Calculated properties

Calculations on substitutional N on the Te site in CaAgSbTe₃ (P2₁/m) (Wyck. 2e, frac. coords 0.58 0.25 0.34, defect's lowest-energy growth limit) with r2SCAN+rVV10 with HSE06 band edges yield a formation energy with Fermi level at valence band top (charge 0) of 3.15 eV and a formation energy with Fermi level at valence band top (charge -1) of 3.16 eV.
Calculations on the Lu self-interstitial in TlLuTe₂ (R3̄m) (under the most favorable growth conditions for the defect) with r2SCAN+rVV10 with HSE06 band edges (remark: further charges may be stable) yield a formation energy with Fermi level at valence band top (charge +3) of 2.29 eV and a formation energy with Fermi level at valence band top (charge +2) of 2.27 eV.
Calculations on substitutional C on the O site in Mg₃TeO₆ (R3̄) (18f position, fractional coordinates 0.03, 0.2, 0.4, synthesis conditions most favouring the defect) with r2SCAN with HSE06 band edges (remark: further charges may be stable) yield a formation energy with Fermi level at valence band top (charge +3) of 0.25 eV, a formation energy with Fermi level at valence band top (charge +2) of 1.97 eV, a formation energy with Fermi level at valence band top (charge +1) of 4.48 eV, a formation energy with Fermi level at valence band top (charge 0) of 7.90 eV and a formation energy with Fermi level at valence band top (charge -1) of 11.84 eV.
With r2SCAN with HSE06 band edges, we obtain for Mg vacancy in Mg2GeSiN4 (Pmn21) (in the growth that favours it most) a formation energy with Fermi level at valence band top (charge +4) of 4.85 eV, a formation energy with Fermi level at valence band top (charge +3) of 5.33 eV, a formation energy with Fermi level at valence band top (charge +2) of 5.34 eV, a formation energy with Fermi level at valence band top (charge -1) of 6.76 eV and a formation energy with Fermi level at valence band top (charge -2) of 8.85 eV.
With r2SCAN with HSE06 band edges, we obtain for Se on Te's site in Zn5TeSe4 (I-4m2) (in the growth that favours it most) (remark: Its formation energy is below zero at every Fermi level, so either the crystal takes up this defect in bulk, or a competing phase that would limit it isn't listed) a formation energy with Fermi level at valence band top (charge 0) of -0.14 eV.
With r2SCAN with HSE06 band edges, we obtain for substitutional Cl on the O site in Ag₂(NO₃)Br (Pnma) (4c position, (x, y, z) = (0.29, 0.25, 0.71), μ_i fixed by equilibrium with the crystal's decomposition products) (remark: By its imaginary polar vibration the perfect crystal would distort at 0 K, and these numbers are for the undistorted form) a formation energy with Fermi level at valence band top (charge +1) of 1.76 eV and a formation energy with Fermi level at valence band top (charge -1) of 3.10 eV.
With r2SCAN with HSE06 band edges, we obtain for P on Si's site in ZrSiO4 (I41/amd) (in the growth that favours it most) a formation energy with Fermi level at valence band top (charge +1) of -4.02 eV, a formation energy with Fermi level at valence band top (charge 0) of 1.44 eV and a formation energy with Fermi level at valence band top (charge -1) of 7.23 eV.
With r2SCAN with HSE06 band edges, we obtain for a vacancy on the Si sublattice in bridgmanite (MgSiO₃) (under the most favorable growth conditions for the defect) a formation energy with Fermi level at valence band top (charge +4) of 1.50 eV, a formation energy with Fermi level at valence band top (charge +3) of 2.69 eV, a formation energy with Fermi level at valence band top (charge 0) of 6.54 eV, a formation energy with Fermi level at valence band top (charge -3) of 12.05 eV and a formation energy with Fermi level at valence band top (charge -4) of 15.11 eV.
With r2SCAN with HSE06 band edges, we obtain for a vacancy on the F sublattice in PdF₄ (Fdd2) (16b lattice site, (x, y, z) = (0.11, 0.09, 0.78), host decomposition phases as chemical reservoirs) a formation energy with Fermi level at valence band top (charge 0) of 0.65 eV and a formation energy with Fermi level at valence band top (charge -1) of 3.36 eV.
With r2SCAN with HSE06 band edges, we obtain for substitutional C on the As site in ordered ZnSiSb₀.₅As₁.₅ (C2) (Wyckoff site 2b, x = 0, y = 0.76, z = 0.5, growth conditions minimizing the defect formation energy) a formation energy with Fermi level at valence band top (charge 0) of 2.35 eV and a formation energy with Fermi level at valence band top (charge -1) of 2.38 eV.
With r2SCAN with HSE06 band edges, we obtain for substitutional Eu on the Pb site in Pb₃ZrTi₂O₉ (Pmm2) (Wyckoff site 1a, (x, y, z) = (0, 0, 0), atomic chemical potentials minimizing the defect formation energy) a formation energy with Fermi level at valence band top (charge +1) of -1.58 eV and a formation energy with Fermi level at valence band top (charge 0) of 0.14 eV.
Calculations on a H interstitial in BaGe₂P₂ (P4₂mc) (under the most favorable growth conditions for the defect) with r2SCAN with HSE06 band edges yield a formation energy with Fermi level at valence band top (charge +1) of 0.72 eV and a formation energy with Fermi level at valence band top (charge -1) of 2.60 eV.
With r2SCAN with HSE06 band edges, we obtain for a C interstitial in cubic Y₂O₃ (Ia3̄) (under the most favorable growth conditions for the defect) a formation energy with Fermi level at valence band top (charge +4) of -5.73 eV, a formation energy with Fermi level at valence band top (charge +2) of -1.20 eV, a formation energy with Fermi level at valence band top (charge +1) of 1.81 eV, a formation energy with Fermi level at valence band top (charge 0) of 5.36 eV and a formation energy with Fermi level at valence band top (charge -2) of 13.65 eV.
With r2SCAN with HSE06 band edges, we obtain for a vacancy on the S sublattice in TlAlGeS₃ (P2₁/m) (Wyck. 2e, frac. coords 0.64 0.25 0.4, defect's lowest-energy growth limit) (remark: further charges may be stable) a formation energy with Fermi level at valence band top (charge +2) of 1.25 eV, a formation energy with Fermi level at valence band top (charge +1) of 1.21 eV and a formation energy with Fermi level at valence band top (charge 0) of 1.62 eV.
With r2SCAN+rVV10 with HSE06 band edges, we obtain for O vacancy in Li2HPO3·H2O (P21/c) (site 4e at 0.11 0.51 0.9, in equilibrium with the phases into which the crystal would decompose) (remark: further charges may be stable) a formation energy with Fermi level at valence band top (charge +2) of -3.27 eV, a formation energy with Fermi level at valence band top (charge +1) of -0.53 eV, a formation energy with Fermi level at valence band top (charge 0) of 2.02 eV, a formation energy with Fermi level at valence band top (charge -1) of 8.51 eV and a formation energy with Fermi level at valence band top (charge -2) of 13.54 eV.
Calculations on an As-on-Se antisite in CuAl₃As₂Se₂ (P4̄m2) (under the most favorable growth conditions for the defect) with r2SCAN with HSE06 band edges yield a formation energy with Fermi level at valence band top (charge 0) of 1.09 eV and a formation energy with Fermi level at valence band top (charge -1) of 1.52 eV.
With r2SCAN with HSE06 band edges, we obtain for substitutional Sb on the Si site in alpha-quartz SiO₂ (P3₂21) (under the most favorable growth conditions for the defect) a formation energy with Fermi level at valence band top (charge +1) of -1.03 eV, a formation energy with Fermi level at valence band top (charge 0) of 2.43 eV, a formation energy with Fermi level at valence band top (charge -1) of 6.67 eV and a formation energy with Fermi level at valence band top (charge -2) of 14.88 eV.
Calculations on substitutional Li on the Cd site in ordered Mg₀.₅Cd₀.₅Te (P3m1) (under the most favorable growth conditions for the defect) with r2SCAN+rVV10 with HSE06 band edges (remark: further charges may be stable) yield a formation energy with Fermi level at valence band top (charge +1) of 1.10 eV, a formation energy with Fermi level at valence band top (charge 0) of 1.07 eV and a formation energy with Fermi level at valence band top (charge -1) of 1.30 eV.
With r2SCAN+rVV10 with HSE06 band edges, we obtain for substitutional As on the S site in BaS₂ (C2/c) (under the most favorable growth conditions for the defect) a formation energy with Fermi level at valence band top (charge +1) of 1.74 eV, a formation energy with Fermi level at valence band top (charge 0) of 2.33 eV and a formation energy with Fermi level at valence band top (charge -1) of 3.84 eV.
With r2SCAN with HSE06 band edges, we obtain for Cu vacancy in MgCuAs (P4/nmm) (in the growth that favours it most) (remark: Its formation energy is below zero at every Fermi level, so either the crystal takes up this defect in bulk, or a competing phase that would limit it isn't listed) a formation energy with Fermi level at valence band top (charge 0) of -0.25 eV and a formation energy with Fermi level at valence band top (charge -1) of -0.25 eV.
Calculations on a vacancy on the Mg sublattice in ordered Mg₀.₅Cd₀.₂₅Zn₀.₂₅O (I4̄2m) (under the most favorable growth conditions for the defect) with r2SCAN with HSE06 band edges yield a formation energy with Fermi level at valence band top (charge +4) of 4.15 eV, a formation energy with Fermi level at valence band top (charge +2) of 3.47 eV, a formation energy with Fermi level at valence band top (charge 0) of 5.00 eV, a formation energy with Fermi level at valence band top (charge -1) of 5.39 eV and a formation energy with Fermi level at valence band top (charge -2) of 7.43 eV.
Calculations on the Br self-interstitial in Ba(OH)Br (Pnma) (under the most favorable growth conditions for the defect) with r2SCAN with HSE06 band edges yield a formation energy with Fermi level at valence band top (charge +1) of 0.69 eV, a formation energy with Fermi level at valence band top (charge 0) of 2.72 eV and a formation energy with Fermi level at valence band top (charge -1) of 4.98 eV.
With r2SCAN with HSE06 band edges, we obtain for a vacancy on the O sublattice in Ra₂B₅O₉I (Pnn2) (4c site (0.23, 0.3, 0.05), most favorable growth conditions for this defect) (remark: further charges may be stable) a formation energy with Fermi level at valence band top (charge +2) of -3.82 eV, a formation energy with Fermi level at valence band top (charge +1) of -0.59 eV and a formation energy with Fermi level at valence band top (charge 0) of 2.44 eV.
With r2SCAN+rVV10 with HSE06 band edges, we obtain for N on S's site in Sr4Se3S (R-3m) (in the growth that favours it most) a formation energy with Fermi level at valence band top (charge +2) of 0.73 eV, a formation energy with Fermi level at valence band top (charge 0) of 1.46 eV and a formation energy with Fermi level at valence band top (charge -1) of 2.92 eV.
Calculations on substitutional Li on the Ca site in Ca₃(BO₃)₂ (R3̄c) (under the most favorable growth conditions for the defect) with r2SCAN with HSE06 band edges (remark: further charges may be stable) yield a formation energy with Fermi level at valence band top (charge 0) of 1.47 eV and a formation energy with Fermi level at valence band top (charge -1) of 3.03 eV.
Calculations on F vacancy in AgBi4F13 (I-4) (site 8g at 0.07 0.36 0.89, in the growth that favours it most) with r2SCAN with HSE06 band edges (remark: further charges may be stable) yield a formation energy with Fermi level at valence band top (charge +1) of -1.37 eV, a formation energy with Fermi level at valence band top (charge 0) of 2.76 eV and a formation energy with Fermi level at valence band top (charge -1) of 6.20 eV.
Calculations on substitutional Nd on the Li site in LiGaSi₂O₆ (C2/c) (under the most favorable growth conditions for the defect) with r2SCAN with HSE06 band edges (remark: further charges may be stable; The perfect crystal gains by a distortion that a defect or a carrier set off in another calculation, so it is probably unstable at 0 K, and these numbers are for the undistorted form) yield a formation energy with Fermi level at valence band top (charge +2) of -5.93 eV.
With r2SCAN with HSE06 band edges, we obtain for the Ge self-interstitial in MgGeN₂ (Cm) (assuming phase equilibrium with the bulk decomposition products) (remark: further charges may be stable) a formation energy with Fermi level at valence band top (charge 0) of 7.17 eV.
With r2SCAN with HSE06 band edges, we obtain for O vacancy in ZnSb2O6 (P42/mnm) (site 4f at 0.31 0.31 0, in the growth that favours it most) a formation energy with Fermi level at valence band top (charge +2) of -2.61 eV.
With r2SCAN with HSE06 band edges, we obtain for interstitial Zn in monoclinic ZrO2 (P21/c) (in the growth that favours it most) (remark: further charges may be stable) a formation energy with Fermi level at valence band top (charge +2) of -3.74 eV, a formation energy with Fermi level at valence band top (charge +1) of 0.65 eV and a formation energy with Fermi level at valence band top (charge 0) of 4.44 eV.
With r2SCAN with HSE06 band edges, we obtain for a H interstitial in α-MgAgSb (under the most favorable growth conditions for the defect) (remark: further charges may be stable) a formation energy with Fermi level at valence band top (charge +1) of 1.60 eV and a formation energy with Fermi level at valence band top (charge -1) of 2.15 eV.
With r2SCAN+rVV10 with HSE06 band edges, we obtain for the Y self-interstitial in spinel Y₂MgSe₄ (under the most favorable growth conditions for the defect) (remark: further charges may be stable) a formation energy with Fermi level at valence band top (charge +3) of -4.21 eV, a formation energy with Fermi level at valence band top (charge +2) of -2.61 eV, a formation energy with Fermi level at valence band top (charge +1) of -0.55 eV and a formation energy with Fermi level at valence band top (charge 0) of 1.59 eV.